Calculated properties

Task: estimate the HSE12 result for Vac_N^0 (next to 1 Al and 3 Nb) in Nb3AlC2N2 (space group P3m1) (supercell of 32 atoms).
Answer: DOS within ~0.4 eV of EF 0.257 states/eV per atom

Q: What does HSE06 hybrid DFT give for Vac_Ge^0 in Al5Ge (space group Cmmm) (supercell of 36 atoms)?
A: The DOS within ~0.4 eV of EF is 0.369 states/eV per atom.